{"formula": "TlLaSe2", "sg": "R-3m", "xc": "DFT-PBE", "calculated energy gap [eV]": 1.76}
{"formula": "Li2TcBr6", "sg": "P312", "xc": "r2SCAN+rVV10", "calculated energy gap [eV]": 1.50}